Pd12Au6Sn (#148) by DFT (r2SCAN) → V/N 15.9 Å^3/atom
MgSiSb2 (I-42d) by DFT-PBEsol → V/N 29.9 Å^3/atom
Al3F11 (#141) by DFT (r2SCAN) → V/N 12.1 Å^3/atom
2H-strontium nickelate, -3% uniaxial strain along [1-100] by r2SCAN+rVV10 → V/N 11.5 Å^3/atom